Calculated properties

With r2SCAN with spin–orbit coupling, we obtain for NiPtZn (Cm) a magnetocrystalline anisotropy constant of 0.66 MJ/m³, a magnetocrystalline anisotropy energy of 0.16 meV per magnetic atom and a μ₀M_spin of 0.20 T.